DFT results

SnZrGe2 (P-4m2) | MACE-MPA-0 (machine-learned potential) | volume of the unit cell (Z = 1): 118.9 Å³
Pb4Ir2Pt2C3N (Fmmm, orthorhombic) | DFT (PBEsol) (remark: doubtful: two programs disagree under PBEsol) | volume of the conventional unit cell: 891.9 Å³ | number of atoms in the cell: 48 | volume per atom: 18.58 Å³
iridium oxide Ir2O3 (Pm, monoclinic) | r2SCAN meta-GGA | cell volume V (80 atoms): 888.8 Å³
FeB-type TiSi (Pnma) | AM05 | cell volume: 115.6 Å³ | number of formula units Z: 4
CsTe3I (P21) | r2SCAN meta-GGA | unit cell volume (20 atoms): 930.6 Å³ | volume per atom: 46.53 Å³
In-Bi compound InBi (P4/nmm, tetragonal) | r2SCAN+rVV10 | unit cell volume (4 atoms): 122.0 Å³
NaLiH4N2 (Fdd2) | DFT (PBEsol) | volume of the unit cell: 578.7 Å³ | number of atoms in the cell: 64
lithium zinc silicide Li5Zn4Si4 (R3m, rhombohedral) | r2SCAN+rVV10 | cell volume V (hexagonal axes, Z = 3): 587.7 Å³ | volume per atom: 15.07 Å³